First-principles data

Formula  Space group  System  Functional  Remark  Result
Ba3CaSi2  Ibam, orthorhombic  boron-on-silicon substitution  r²SCAN with HSE06 band edges  further charges may be stable  unpaired electrons (charge +2) 1; unpaired electrons (charge 0) 1
fluorite CaF2  -  fluorine–lanthanum complex (F(i)–La(Ca))  PBE0  the host may rearrange around La_Ca–F_i(-2); the host may rearrange around La_Ca(-1)  binding energy (positive if they attract) (La_Ca(-1) + F_i(-1) → La_Ca–F_i(-2)) -0.16 eV